Simulation summary

We ran HSE06 on the point defect Cd_Si in a-SiO2 (site average) (remark: this method failed its lab check; a learned potential made the glass; HSE06 spreads holes too much in silica) and found that its acceptor ionization energy (0/-1) is 3.49 eV, its trap depth E_c − E_t (0/-1) is 4.01 eV, its trap level E_t − E_v (-1/-2) is 3.94 eV and its trap depth E_c − E_t (-1/-2) is 3.55 eV. We ran r2SCAN on a single silver impurity atom in Ir2Y2O7 (space group Fd-3m) (remark: it replaces Y) and found that its heat of solution ΔH_sol at the solubility limit is 0.38 eV and its volume change ΔV is -0.3 Å³ per solute atom. We ran r2SCAN+rVV10 shifted to the HSE06 gap on Pu2MgCs2Se6 (space group C2/m) and found that its computed absorption onset relative to the band gap is 0.19 eV, its lowest photon energy with direct absorption coefficient α_dir ≥ 10 μm⁻¹ is 1.61 eV, its absorption coefficient at 589 nm from direct transitions is 8.0 per μm and its ideal solar cell efficiency η (thickness L = 0.5 μm, direct absorption) is 27.7 %. When CaMo(PO4)2 (space group C2/m) is calculated with HSE06, the highest Mo on-site moment magnitude within atom-centered spheres is 1.08 Bohr magnetons. When Hf8C4N3(001) (space group C2/m) is calculated with r2SCAN, the surface energy γ is 1.86 J m-2. We ran r2SCAN+rVV10 with HSE06 band edges on the point defect Li_Zn in hexagonal ZnTe (space group P63mc) (growth conditions most conducive to defect formation) and found that its formation energy with the Fermi level at midgap is -0.26 eV. When BaGeB2S6 (space group P1) is calculated with HSE06, the computed smallest direct band-gap energy E_g,dir is 3.75 eV and the computed electronic band gap E_g with SOC included is 3.56 eV. We ran MACE-MPA-0 (machine-learned potential) on the point defect Al_Ni in NiMn3 (space group Fmmm) (1 in every 8 substituted) and found that its substitutional energy is -0.08 eV. We ran PBEsol on Fe2LaSi2 (space group I4/mmm) and found that its bulk elastic modulus is 127 GPa. We ran r2SCAN+rVV10 on P6322 Ni3N(10-11) on P21/c As2Se3(010) (remark: this method failed a lab check: work of separation) and found that its work of separation is 2.40 J m-2. We ran r2SCAN on Ga3Pd2 (space group P-3m1) and found that its Drude plasma frequency is 5.5 eV, its root-mean-square Fermi velocity is 0.81 ×10⁶ m/s, its DOS at E_F summed over both spin channels is 0.29 per eV per atom, its Eliashberg coupling constant λ is 0.44, its transport electron-phonon coupling constant is 0.45 and its phonon energy ħω where cumulative λ_tr(ω) reaches λ_tr/2 is 12 meV. When Y7LaO12(001) (space group C2/c) (O termination above YO, O and LaY, from the bulk band edges) is calculated with r2SCAN, the surface ionization energy is 4.91 eV. We ran Stillinger-Weber (force field) on HgZn3SeTe3 (space group Pmm2) (+2.25% shear strain between [100] and [010]) and found that its lowest zone-centre optic mode frequency (negative when imaginary) is 46.81 cm^-1. When Co2Mn8C (space group Pmmm) is calculated with r2SCAN, the computed bandgap is 0.00 eV. We ran HSE06 on Ga2Al5N7 (space group R3m) and found that its computed bandgap is 3.96 eV. When Cr2Nb2C3 (space group C2/m) is calculated with r2SCAN, the bulk elastic modulus is 229 GPa.